Computed values

tetragonal Au3 Cu4 Rh1 (space group No. 139) was studied in PBEsol+DMFT, where its Sommerfeld constant equals 5.816 mJ/(mol K²). Within PBEsol+DMFT, the (101) face of tetragonal Ca1 Co4 La1 P4 (space group No. 123) (7.1 Å film) is found to have a Sommerfeld constant of 15.51 mJ/(mol K²).